compound	symmetry	functional	CIE L*	a* (CIELAB colour)	b* coordinate in CIELAB colour space	C*
monoclinic Ga3Si2Sr2	C2/m, #12	r²SCAN	76	0.00	-4	4
URuGa	P-62m	r²SCAN	79	0.00	1	1
tetragonal Al16Co3Zr4	P4/mmm, #123	r²SCAN	76	2	2	3
tetragonal CaPd3Y2	P4/mmm, #123	r²SCAN	79	3	18	18
trigonal platinum dibismuthide (PtBi2)	P31m, #157	r2SCAN+rVV10	83	-1	1	1
monoclinic GePtSe	P21/c, #14	r²SCAN	77	0.00	0.00	0.00
orthorhombic B3CoTa	Cmcm, #63	r²SCAN	79	1	5	5
hexagonal CaLaNi4Si2	P-6m2, #187	r²SCAN	75	-2	4	5
trigonal MgPd3Y2	P-3m1, #164	r²SCAN	79	8	23	24
rhombohedral Al4IrLaRh2	R-3m, #166	r²SCAN	74	-4	-1	4
tetragonal CaGa2Pt2	I4/mmm, #139	r²SCAN	82	-2	2	3
Mg2ZnIn	P4/mmm	r²SCAN	93	-3	-2	4
tetragonal AlBaMgZn2	I-4m2, #119	r²SCAN	81	-2	1	2
hexagonal AcAg2Zn3	P6/mmm, #191	r²SCAN	82	-1	-3	3
Ac2RhBr	R-3m	r2SCAN+rVV10	63	5	-4	6
orthorhombic GaPt2	Pnma, #62	r²SCAN	81	1	6	7